Simulation summary

- Ca3CoScO6 (space group R-3c): r2SCAN E_f -3.0 eV per atom
- amorphous Y0.87Ta0.13O1.63: r²SCAN+rVV10 (remark: a learned potential made the glass) material density 5.637 g/cm3, elastic modulus 112.222 GPa, cation coordination number (mean) 6.215, bond length (mean) 2.256 Å, energy of formation ΔEf -3.726 eV per atom